Compound, Space group, Functional, Remark, B/G ratio, Longitudinal sound velocity [km s⁻¹], Transverse speed of sound [km s⁻¹], Debye velocity [km s⁻¹], T_D [K], Minimum lattice thermal conductivity κ_min [W/(m·K)]
TaPd₈Au₂, #12, r2SCAN meta-GGA, "metallic, and in good metals electrons carry most of the heat", 2.85, 4.44, 2.17, 2.44, 291, 0.79
Co₃CrN₄, #121, r2SCAN meta-GGA, "metallic, and in good metals electrons carry most of the heat", 3.18, 6.36, 2.99, 3.37, 466, 1.5
Ba4GaAs4, P42/nmc, r²SCAN+rVV10, "metallic, and in good metals electrons carry most of the heat", 2.26, 3.54, 1.87, 2.09, 193, 0.39
TmP, Fm-3m, r2SCAN meta-GGA, "metallic, and in good metals electrons carry most of the heat", 1.36, 4.98, 3.04, 3.36, 358, 0.79
Y₂Ir₂Si₂C, #12, r2SCAN meta-GGA, "metallic, and in good metals electrons carry most of the heat", 1.73, 5.46, 3.12, 3.47, 404, 1.0
LaIn(AsO₄)₂, #82, r2SCAN meta-GGA, -, 3.67, 5.70, 2.55, 2.88, 373, 1.1
Ca₃Ni₇Ga₂, #166, r2SCAN meta-GGA, "metallic, and in good metals electrons carry most of the heat", 2.03, 5.28, 2.88, 3.21, 387, 1.0
Ba3Pd2Ge4, C2/m, r2SCAN meta-GGA, "metallic, and in good metals electrons carry most of the heat", 2.05, 3.78, 2.06, 2.29, 227, 0.49